We ran r2SCAN+rVV10 on Y2CdSe4 (space group P2/c) and found that its volume of the conventional unit cell (14 atoms) is 391.9 Å³.

When Co<sub>2</sub>Zn<sub>2</sub>Ge (space group P-3m1) is calculated with HSE06, the unit cell volume is 66.57 Å³ and the number of atoms in the cell is 5.

When Mg3Au4Ga (space group P4/mmm) is calculated with r²SCAN, the cell volume V is 139.2 Å³ and the number of atoms in the cell is 8.

We ran BEEF-vdW on ZrIrCuZn (space group I-4m2) and found that its volume of the unit cell is 127.0 Å³ and its number of atoms in the cell is 8.

When WCuAl (space group Fmmm) is calculated with optPBE-vdW, the conventional cell volume (Z = 8) is 352.0 Å³.

When GeSeS (space group P2<sub>1</sub>/c) is calculated with r2SCAN+D4, the unit cell volume (12 atoms) is 313.6 Å³.

When InGa<sub>5</sub>Te<sub>5</sub>Se (space group Cm) is calculated with MACE-MPA-0+D3(BJ) (machine-learned potential), the unit cell volume is 705.1 Å³ and the number of atoms in the cell is 24.

We ran r²SCAN on PdGeTe (space group F-43m) and found that its unit-cell volume (12 atoms) is 265.1 Å³.